Within r2SCAN, from the optical spectrum, Sc20Zr7N26 (R3m) (wavelength: 555, thickness: 200) is found to have a free-carrier plasma frequency ω_p of 3.90 eV.

Hf2MgYN4 (#74) was studied in r2SCAN, from the optical spectrum, where its free-carrier plasma frequency ω_p equals 4.83 eV.